Simulation summary

1. rock-salt GaTe [No. 225], under uniaxial strain of -1% in the [111] direction: DFT-HSE06 computed band gap 0.00 eV; vs measured: unstrained GaTe (monoclinic, C2/m): band gap = 1.8 eV (direct)
2. CuP2O6 [C2/c]: DFT-HSE06 computed band gap 3.88 eV